DFT results

When Co2Ni2SiGe3 in P1 (2 + 2 superlattice) is calculated with DFT-r2SCAN, the formation energy is -0.25 eV/atom.

We ran DFT-r2SCAN on tetragonal ordered Hf0.5Zr0.5C in No. 123 and found that its formation energy is -1.10 eV/atom.

When trigonal BaBeSbH in No. 156 is calculated with DFT-PBE, the formation energy is -0.62 eV/atom.

When RbAgSe in Cmcm is calculated with r²SCAN+rVV10, the formation energy is -0.77 eV/atom.

We ran r²SCAN+rVV10 on LiScSe2 in Pm and found that its formation energy is -1.80 eV/atom.

We ran DFT-r2SCAN on trigonal SrCdBiH in No. 156 and found that its formation energy is -0.55 eV/atom.

We ran DFT-PBE on hexagonal ordered Si0.5Sn0.5 in No. 187 and found that its formation energy is 0.14 eV/atom.

We ran DFT-r2SCAN on cubic KHg3 in No. 225 (spin polarisation off) and found that its formation energy is -0.23 eV/atom. Measurements on KHg3 (phase not stated) find a formation enthalpy of -20 kcal/mol (298 K).

When Mn2Fe5O12 in R3 is calculated with r²SCAN+U, the formation energy is -1.63 eV/atom.

We ran r²SCAN+rVV10 on monoclinic Pd3S4Cl2 in No. 12 and found that its formation energy is -0.47 eV/atom.

We ran r²SCAN+rVV10 on La3Sn2Ge3 in Cmcm and found that its formation energy is -0.81 eV/atom.

We ran r²SCAN+D4 on monoclinic zirconium trichloride in No. 11 and found that its formation energy is -2.07 eV/atom. As measured, ZrCl3 (phase not stated) has a formation enthalpy of -719.6 kJ/mol.

When tetragonal La2ThO4Te in No. 123 is calculated with DFT-HSE06, the formation energy is -3.49 eV/atom.

When hexagonal YZn3N3 in No. 194 is calculated with DFT-HSE06, the formation energy is -0.52 eV/atom.

We ran DFT-HSE06 on spinel Co2TiO4 in Fd-3m and found that its formation energy is -2.23 eV/atom. When it is measured, the formation enthalpy is -1447 kJ/mol (298 K).

When rhombohedral LiMg2Ni2Sb2 in No. 160 is calculated with DFT-r2SCAN, the formation energy is -0.30 eV/atom.

We ran DFT-r2SCAN on BaSc3N in Pm-3m and found that its formation energy is -0.19 eV/atom.

We ran DFT-r2SCAN on BaPtCd in Pnma and found that its formation energy is -0.71 eV/atom.

We ran DFT-r2SCAN on SrSnSiO5 in C2/c and found that its formation energy is -2.74 eV/atom.

When trigonal potassium sulfite in No. 164 is calculated with r²SCAN+rVV10, the formation energy is -1.91 eV/atom. In experiments on it, the formation enthalpy is -1125 kJ/mol (298 K).

We ran DFT-PBEsol on trigonal CaZn2P2 in No. 164 and found that its formation energy is -0.71 eV/atom.

We ran DFT-r2SCAN on cubic TaCoOsBe in No. 216 and found that its formation energy is -0.23 eV/atom.

When tetragonal ThNi2Be2 in No. 139 is calculated with DFT-r2SCAN, the formation energy is -0.26 eV/atom.

We ran r²SCAN+U on Sr2TiVO6 in P4/mbm and found that its formation energy is -3.20 eV/atom.